Simulation summary

formula  symmetry  method  remark  net magnetic moment [μB per formula unit]
O8S2ScV  P2_1/c  HSE  -  0.00
B19 PtV  -  r²SCAN  -  0.00
Ag3Cl6Sb  C2/m  r²SCAN  -  0.00
CrSnO2F  P4mm  r2SCAN+rVV10  -  0.00
Pt2InPb2  P63/mmc  r²SCAN  -  0.00
Al3CoNiRh  P3m1  GGA-PBEsol  another spin order may be lower  0.62
Ag7MnV7SiF48  C2/m  r²SCAN  the magnetic order is undecided  5.00
chalcopyrite N2NaP  I-42d  r²SCAN  -  0.00
D03 trimanganese silicide  -  r²SCAN  -  7.07
CuO5Sc3  P-1  r²SCAN  -  0.00
ClO4ReSr  Pmn2_1  r²SCAN  -  0.00
scandium aluminate perovskite  Pnma  r²SCAN  -  0.00
H-LaBO3  P21/m  r2SCAN+rVV10  -  0.00
Al2CrN3Y6  C2/m  HSE  not the ground state  4.85
Cl2F4PbRb2  I4/mmm  r²SCAN  -  0.00
BiInSn3  P2_1/m  r2SCAN+rVV10  -  0.00